cubic HfMg6O8 (space group Fm-3m) | MACE-MPA-0 (machine-learned potential) | cell volume V (Z = 4) 649.7 Å³
tetragonal PdTa (space group P4/mmm) | DFT-PBEsol | cell volume V (Z = 1) 31.52 Å³ | volume per atom 15.76 Å³